When tetragonal MgIn<sub>11</sub> (space group No. 123) is calculated with r2SCAN meta-GGA, the ρλ along the worst axis is 11.8 ×10⁻¹⁶ Ω m². We ran r2SCAN+rVV10 on BaRhSb (space group P21/c) and found that its ρλ along the worst axis is 90.9 ×10⁻¹⁶ Ω m². We ran r2SCAN meta-GGA on hexagonal La<sub>3</sub>IrIn<sub>3</sub>Ge<sub>2</sub> (space group No. 189) and found that its ρλ along the worst axis is 61.2 ×10⁻¹⁶ Ω m². We ran r2SCAN meta-GGA on tetragonal V<sub>2</sub>H (space group No. 141) and found that its ρλ along the worst axis is 10.1 ×10⁻¹⁶ Ω m². When monoclinic La<sub>2</sub>GaSi<sub>2</sub> (space group No. 12) is calculated with r2SCAN meta-GGA, the ρλ along the worst axis is 46.2 ×10⁻¹⁶ Ω m². When Ca3Zn8Al3 (space group Immm) is calculated with r2SCAN meta-GGA, the ρλ along the worst axis is 23.1 ×10⁻¹⁶ Ω m². When orthorhombic MnSn<sub>2</sub>S<sub>4</sub> (space group No. 65) is calculated with r2SCAN meta-GGA, the ρλ along the worst axis is 37.2 ×10⁻¹⁶ Ω m². When orthorhombic BaRhZn<sub>2</sub> (space group No. 63) is calculated with r2SCAN meta-GGA, the ρλ along the worst axis is 32.3 ×10⁻¹⁶ Ω m².